Simulation summary

C₆H₆F₈O₆ (No. 15) / mTASK / calculated direct band gap: 6.302 eV
TaRb₂CsSe₄ (No. 121) / r2SCAN / frequency of the lowest Γ-point optical mode (negative values denote imaginary frequencies): 31.94 cm⁻¹ / average high-frequency dielectric constant: 3.675 / polarization-averaged long-wavelength refractive index: 1.917 / birefringence Δn (n_e − n_o): 0.025
Mo₅AlTi (No. 42) / HSE06 / volume per atom: 15.4 Å3/atom
Sn₂Zn₂SbAs₃ (No. 5), neutral vacant zinc site / r²SCAN+rVV10 / M_tot(with vacancy) − M_tot(pristine): 0.00 μ_B
Rb4Mn3SnCl12 (Im-3m) / r²SCAN+U+rVV10 / electric field gradient V_zz at Rb: 1.12 ×10²¹ V/m² / asymmetry parameter η of the Rb EFG tensor: 0.00 / Rb quadrupolar coupling constant C_Q (absolute value): 3.60 MHz / highest-frequency Rb NQR line: 1.80 MHz / electric field gradient V_zz at Mn: -2.75 ×10²¹ V/m² / asymmetry parameter η of the Mn EFG tensor: 0.00
perovskite TmLaO₃, vacant thulium site / r²SCAN with HSE06 band edges (remark: further charges may be stable) / unpaired electron count excluding 4f shells at charge +3: 0.00 / unpaired electron count excluding 4f shells at charge +2: 1 / unpaired electron count excluding 4f shells at charge +1: 0.00 / unpaired electron count excluding 4f shells at charge -3: 0.00
Ti₄C₃N (No. 166) / time-dependent r²SCAN / main EELS peak energy (TDDFT): 24.2 eV
B1 LaN / optB86b-vdW / unit cell dimension a: 5.278 Å [measured: a = 5.286 Å (rock salt)]
Ca₈SrBa₄ (No. 166), (11-20) slab, terminated by Ca8SrBa4 over Ca8SrBa4 / r2SCAN / surface energy σ: 0.42 J/m^2
Fe₁₂BaO₁₉ (No. 194) / revPBE+D3 (remark: D3 may have made this false) / E_form: -1.34 eV atom⁻¹
CuIr₂Hf (No. 123) / r2SCAN / Hf 5d electron count per atom (filled states): 3.1 / occupied Hf 5d band center relative to the Fermi level: -3.39 eV / Ir 5d electron count per atom (filled states): 8.1 / occupied Ir 5d band center relative to the Fermi level: -2.80 eV / Cu 3d electron count per atom (filled states): 9.6 / occupied Cu 3d band center relative to the Fermi level: -3.00 eV
C₁₂H₁₆N₂O₄S (No. 5) / r²SCAN+rVV10 / volume per atom: 9.1 Å3/atom